Computed values

| Compound | Symmetry | System | Functional | Maximum first-shell bond length around sulfur [angstrom] | ε_zz (z normal to the (001) plane) [%] |
|---|---|---|---|---|---|
| monoclinic Ge6S3Se2Te | Cm, no. 8 | biaxially strained by -1.2% in the (001) plane | PBEsol | 3.123 | 1.087 |